Calculated properties

crystal	space group	method	result
triclinic PrB2O4Cl	P-1, #2	r²SCAN	rms displacement at 298 K (Pr, a) 0.073 Å; rms displacement at 298 K (Pr, b) 0.073 Å; rms displacement at 298 K (Pr, c) 0.084 Å; rms displacement at 298 K (B, a) 0.069 Å; rms displacement at 298 K (B, b) 0.071 Å; rms displacement at 298 K (B, c) 0.102 Å
orthorhombic MgFe2O5	Cmcm, #63	r²SCAN+U	rms displacement at 298 K (O, a) 0.101 Å; rms displacement at 298 K (O, b) 0.074 Å; rms displacement at 298 K (O, c) 0.078 Å
rhombohedral MgNiO2	R-3m, #166	r²SCAN+U	rms displacement at 298 K (Mg, c) 0.066 Å; rms displacement at 298 K (Mg, perpendicular to c) 0.063 Å; rms displacement at 298 K (Ni, c) 0.059 Å; rms displacement at 298 K (Ni, perpendicular to c) 0.059 Å; rms displacement at 298 K (O, c) 0.065 Å; rms displacement at 298 K (O, perpendicular to c) 0.064 Å
monoclinic AgCuScF6	C2/c, #15	r²SCAN	rms displacement at 298 K (Ag, a) 0.152 Å; rms displacement at 298 K (Ag, b) 0.144 Å; rms displacement at 298 K (Ag, c) 0.129 Å; rms displacement at 298 K (Cu, a) 0.121 Å; rms displacement at 298 K (Cu, b) 0.112 Å; rms displacement at 298 K (Cu, c) 0.154 Å
tetragonal Tl2CdSnTe4	I-42m, #121	r²SCAN+rVV10	rms displacement at 298 K (Tl, c) 0.194 Å; rms displacement at 298 K (Tl, perpendicular to c) 0.208 Å; rms displacement at 298 K (Cd, c) 0.118 Å; rms displacement at 298 K (Cd, perpendicular to c) 0.177 Å; rms displacement at 298 K (Sn, c) 0.112 Å; rms displacement at 298 K (Sn, perpendicular to c) 0.140 Å
tetragonal BaSr2F6	I4/mmm, #139	r²SCAN	rms displacement at 298 K (Ba, c) 0.084 Å; rms displacement at 298 K (Ba, perpendicular to c) 0.086 Å; rms displacement at 298 K (Sr, c) 0.085 Å; rms displacement at 298 K (Sr, perpendicular to c) 0.085 Å; rms displacement at 298 K (F, c) 0.105 Å; rms displacement at 298 K (F, perpendicular to c) 0.106 Å
rhombohedral Ba7Ge(BO3)6	R-3, #148	r²SCAN	rms displacement at 298 K (Ba, c) 0.102 Å; rms displacement at 298 K (Ba, perpendicular to c) 0.099 Å; rms displacement at 298 K (Ge, c) 0.068 Å; rms displacement at 298 K (Ge, perpendicular to c) 0.075 Å; rms displacement at 298 K (B, c) 0.084 Å; rms displacement at 298 K (B, perpendicular to c) 0.089 Å
orthorhombic KBF4	-	r²SCAN	rms displacement at 298 K (F, a) 0.192 Å; rms displacement at 298 K (F, b) 0.195 Å; rms displacement at 298 K (F, c) 0.187 Å
rhombohedral ZnNi3O7	R-3, #148	r²SCAN+U	rms displacement at 298 K (Zn, c) 0.079 Å; rms displacement at 298 K (Zn, perpendicular to c) 0.079 Å; rms displacement at 298 K (Ni, c) 0.074 Å; rms displacement at 298 K (Ni, perpendicular to c) 0.054 Å; rms displacement at 298 K (O, c) 0.084 Å; rms displacement at 298 K (O, perpendicular to c) 0.071 Å
hexagonal Sc3PdAu2In3	P-62m, #189	r²SCAN	rms displacement at 298 K (In, c) 0.097 Å; rms displacement at 298 K (In, perpendicular to c) 0.082 Å
orthorhombic TaFeSi	Pnma, #62	r²SCAN	rms displacement at 298 K (Si, a) 0.061 Å; rms displacement at 298 K (Si, b) 0.060 Å; rms displacement at 298 K (Si, c) 0.066 Å
CuScTe2	R3m	r²SCAN+rVV10	rms displacement at 298 K (Cu, c) 0.103 Å; rms displacement at 298 K (Cu, perpendicular to c) 0.124 Å; rms displacement at 298 K (Sc, c) 0.093 Å; rms displacement at 298 K (Sc, perpendicular to c) 0.108 Å; rms displacement at 298 K (Te, c) 0.092 Å; rms displacement at 298 K (Te, perpendicular to c) 0.100 Å
monoclinic ordered Ba0.5Ca0.5CO3	P21/m, #11	r²SCAN	rms displacement at 298 K (Ba, a) 0.090 Å; rms displacement at 298 K (Ba, b) 0.098 Å; rms displacement at 298 K (Ba, c) 0.102 Å; rms displacement at 298 K (Ca, a) 0.089 Å; rms displacement at 298 K (Ca, b) 0.083 Å; rms displacement at 298 K (Ca, c) 0.091 Å
LiMnAs	P4/nmm	r²SCAN	rms displacement at 298 K (Li, c) 0.126 Å; rms displacement at 298 K (Li, perpendicular to c) 0.132 Å; rms displacement at 298 K (Mn, c) 0.099 Å; rms displacement at 298 K (Mn, perpendicular to c) 0.091 Å; rms displacement at 298 K (As, c) 0.089 Å; rms displacement at 298 K (As, perpendicular to c) 0.089 Å
rhombohedral Ba2CaC6O6N6	R-3, #148	r²SCAN	rms displacement at 298 K (Ba, c) 0.123 Å; rms displacement at 298 K (Ba, perpendicular to c) 0.087 Å; rms displacement at 298 K (Ca, c) 0.103 Å; rms displacement at 298 K (Ca, perpendicular to c) 0.097 Å; rms displacement at 298 K (C, c) 0.114 Å; rms displacement at 298 K (C, perpendicular to c) 0.082 Å
Ba2MgAs2	Cmc21	r²SCAN+rVV10	rms displacement at 298 K (As, a) 0.093 Å; rms displacement at 298 K (As, b) 0.104 Å; rms displacement at 298 K (As, c) 0.106 Å
tetragonal BaPr2PdO5	P4/mbm, #127	r²SCAN	rms displacement at 298 K (O, c) 0.091 Å; rms displacement at 298 K (O, perpendicular to c) 0.096 Å
orthorhombic Rb2AgNbSe4	Fddd, #70	r²SCAN+rVV10	rms displacement at 298 K (Nb, a) 0.100 Å; rms displacement at 298 K (Nb, b) 0.129 Å; rms displacement at 298 K (Nb, c) 0.129 Å; rms displacement at 298 K (Se, a) 0.135 Å; rms displacement at 298 K (Se, b) 0.164 Å; rms displacement at 298 K (Se, c) 0.160 Å
CaHAsO4·2H2O	Cc	r²SCAN+rVV10	rms displacement at 298 K (As, a) 0.087 Å; rms displacement at 298 K (As, b) 0.090 Å; rms displacement at 298 K (As, c) 0.091 Å; rms displacement at 298 K (O, a) 0.138 Å; rms displacement at 298 K (O, b) 0.115 Å; rms displacement at 298 K (O, c) 0.139 Å
orthorhombic Ba2PO3N	Pnma, #62	r²SCAN	rms displacement at 298 K (O, a) 0.104 Å; rms displacement at 298 K (O, b) 0.115 Å; rms displacement at 298 K (O, c) 0.118 Å; rms displacement at 298 K (N, a) 0.094 Å; rms displacement at 298 K (N, b) 0.111 Å; rms displacement at 298 K (N, c) 0.082 Å
orthorhombic BaCaZnBi2	Cmc21, #36	r²SCAN+rVV10	rms displacement at 298 K (Ba, a) 0.112 Å; rms displacement at 298 K (Ba, b) 0.109 Å; rms displacement at 298 K (Ba, c) 0.146 Å; rms displacement at 298 K (Ca, a) 0.109 Å; rms displacement at 298 K (Ca, b) 0.126 Å; rms displacement at 298 K (Ca, c) 0.105 Å
CuAlCl4	Pna21	r²SCAN+rVV10	rms displacement at 298 K (Cl, a) 0.168 Å; rms displacement at 298 K (Cl, b) 0.170 Å; rms displacement at 298 K (Cl, c) 0.158 Å
Cr5Si3	I4/mcm	r²SCAN	rms displacement at 298 K (Cr, c) 0.064 Å; rms displacement at 298 K (Cr, perpendicular to c) 0.059 Å; rms displacement at 298 K (Si, c) 0.068 Å; rms displacement at 298 K (Si, perpendicular to c) 0.061 Å
tetragonal ZnSnP2	P-4m2, #115	r²SCAN	rms displacement at 298 K (Zn, c) 0.100 Å; rms displacement at 298 K (Zn, perpendicular to c) 0.099 Å; rms displacement at 298 K (Sn, c) 0.088 Å; rms displacement at 298 K (Sn, perpendicular to c) 0.085 Å; rms displacement at 298 K (P, c) 0.085 Å; rms displacement at 298 K (P, perpendicular to c) 0.087 Å